According to r2SCAN with spin–orbit coupling, holes in ordered In0.75Al0.25As in P-43m (remark: The undoped crystal's own electrons and holes change the coefficient by 10 μV/K or more up to 10¹⁸ per cm³ at 900 K, and the second set's often at heavier doping and lower temperature too. Those values hang on the gap, and on giving electrons and holes the same relaxation time. r2SCAN usually makes a gap too narrow. HSE06 gives these bands a gap of 0.93 eV) has a Seebeck coefficient at 900 K (doping 1e+18 per cm³) of 306 μV/K, a Seebeck coefficient at 900 K (doping 1e+19 per cm³) of 466 μV/K, a Seebeck coefficient at 900 K (doping 1e+20 per cm³) of 280 μV/K and a Seebeck coefficient at 900 K (doping 1e+21 per cm³) of 125 μV/K.

At the HSE06 with spin–orbit coupling level, holes in Ag2SiSe3 in Cmc2_1 shows a Seebeck coefficient at 900 K (doping 1e+18 per cm³) of 647 μV/K, a Seebeck coefficient at 900 K (doping 1e+19 per cm³) of 449 μV/K, a Seebeck coefficient at 900 K (doping 1e+20 per cm³) of 257 μV/K and a Seebeck coefficient at 900 K (doping 1e+21 per cm³) of 112 μV/K.

At the HSE06 with spin–orbit coupling level, holes in Ca3GaAs3 in Pnma shows a Seebeck coefficient at 900 K (doping 1e+18 per cm³) of 505 μV/K, a Seebeck coefficient at 900 K (doping 1e+19 per cm³) of 378 μV/K, a Seebeck coefficient at 900 K (doping 1e+20 per cm³) of 201 μV/K and a Seebeck coefficient at 900 K (doping 1e+21 per cm³) of 71 μV/K.

According to r2SCAN with spin–orbit coupling, conduction electrons in Ba4BiAsO in I4mm (remark: The undoped crystal's own electrons and holes change the coefficient by 10 μV/K or more up to 10¹⁸ per cm³ at 600 K and up to 10¹⁹ at 900 K, and the second set's often at heavier doping and lower temperature too. Those values hang on the gap, and on giving electrons and holes the same relaxation time. r2SCAN usually makes a gap too narrow. HSE06 gives these bands a gap of 0.70 eV) has a Seebeck coefficient at 900 K (doping 1e+18 per cm³) of -193 μV/K, a Seebeck coefficient at 900 K (doping 1e+19 per cm³) of -309 μV/K, a Seebeck coefficient at 900 K (doping 1e+20 per cm³) of -159 μV/K and a Seebeck coefficient at 900 K (doping 1e+21 per cm³) of -87 μV/K.

At the r2SCAN with spin–orbit coupling level, holes in ordered SnSe0.2S0.8 in C2/m (remark: The undoped crystal's own electrons and holes change the coefficient by 10 μV/K or more up to 10¹⁹ per cm³ at 300 K, up to 10²⁰ at 600 K and up to 10²⁰ at 900 K, and the second set's often at heavier doping and lower temperature too. Those values, of which some even have their sign reversed, hang on the gap, and on giving electrons and holes the same relaxation time. r2SCAN usually makes a gap too narrow. HSE06 gives these bands a gap of 0.13 eV) shows a Seebeck coefficient at 900 K (doping 1e+18 per cm³) of -16 μV/K, a Seebeck coefficient at 900 K (doping 1e+19 per cm³) of 4 μV/K, a Seebeck coefficient at 900 K (doping 1e+20 per cm³) of 128 μV/K and a Seebeck coefficient at 900 K (doping 1e+21 per cm³) of 89 μV/K.

According to r2SCAN with spin–orbit coupling, conduction electrons in Sr4SnO6 in R-3c has a Seebeck coefficient at 900 K (doping 1e+18 per cm³) of -509 μV/K, a Seebeck coefficient at 900 K (doping 1e+19 per cm³) of -313 μV/K and a Seebeck coefficient at 900 K (doping 1e+20 per cm³) of -136 μV/K.

At the r2SCAN with spin–orbit coupling level, holes in Ga2SbP in P-4m2 (remark: The undoped crystal's own electrons and holes change the coefficient by 10 μV/K or more up to 10¹⁸ per cm³ at 600 K and up to 10¹⁹ at 900 K, and the second set's often at heavier doping and lower temperature too. Those values, of which some even have their sign reversed, hang on the gap, and on giving electrons and holes the same relaxation time. r2SCAN usually makes a gap too narrow. HSE06 gives these bands a gap of 0.68 eV) shows a Seebeck coefficient at 900 K (doping 1e+18 per cm³) of -18 μV/K, a Seebeck coefficient at 900 K (doping 1e+19 per cm³) of 304 μV/K, a Seebeck coefficient at 900 K (doping 1e+20 per cm³) of 205 μV/K and a Seebeck coefficient at 900 K (doping 1e+21 per cm³) of 95 μV/K.

According to HSE06 with spin–orbit coupling, conduction electrons in ZnZrNb2O8 in P2 has a Seebeck coefficient at 900 K (doping 1e+18 per cm³) of -828 μV/K, a Seebeck coefficient at 900 K (doping 1e+19 per cm³) of -630 μV/K, a Seebeck coefficient at 900 K (doping 1e+20 per cm³) of -432 μV/K and a Seebeck coefficient at 900 K (doping 1e+21 per cm³) of -238 μV/K.

At the HSE06 with spin–orbit coupling level, holes in cubic Ba2BiSbO6 shows a Seebeck coefficient at 900 K (doping 1e+18 per cm³) of 719 μV/K, a Seebeck coefficient at 900 K (doping 1e+19 per cm³) of 520 μV/K, a Seebeck coefficient at 900 K (doping 1e+20 per cm³) of 322 μV/K and a Seebeck coefficient at 900 K (doping 1e+21 per cm³) of 128 μV/K.

At the r2SCAN with spin–orbit coupling level, conduction electrons in Ba3Ga4O9 in P-1 shows a Seebeck coefficient at 900 K (doping 1e+18 per cm³) of -516 μV/K, a Seebeck coefficient at 900 K (doping 1e+19 per cm³) of -320 μV/K and a Seebeck coefficient at 900 K (doping 1e+20 per cm³) of -142 μV/K.

At the r2SCAN with spin–orbit coupling level, conduction electrons in aluminum thiophosphate (AlPS4) in P222 shows a Seebeck coefficient at 900 K (doping 1e+18 per cm³) of -766 μV/K, a Seebeck coefficient at 900 K (doping 1e+19 per cm³) of -568 μV/K, a Seebeck coefficient at 900 K (doping 1e+20 per cm³) of -369 μV/K and a Seebeck coefficient at 900 K (doping 1e+21 per cm³) of -170 μV/K.

At the r2SCAN with spin–orbit coupling level, conduction electrons in silver metaborate (AgBO2) in C2/c shows a Seebeck coefficient at 900 K (doping 1e+18 per cm³) of -619 μV/K, a Seebeck coefficient at 900 K (doping 1e+19 per cm³) of -421 μV/K, a Seebeck coefficient at 900 K (doping 1e+20 per cm³) of -230 μV/K and a Seebeck coefficient at 900 K (doping 1e+21 per cm³) of -82 μV/K.